Calculated properties

DFT-r2SCAN run on vanadium iridium germanide VIrGe (F-43m), 193Ir Mössbauer spectrum finished: Ir isomer shift δ (vs. Ir metal) = 1.41 mm/s, Ir Mössbauer ΔE_Q = 0.00 mm/s
DFT-r2SCAN run on titanium niobium carbide TiNb2C2 (R-3m) finished: formation enthalpy = -0.8 eV per atom